DFT results

Formula	Symmetry	Method	Total spin moment [μB per formula unit]
CsGe₂Br₅	P2₁/m	HSE06+D3	0.00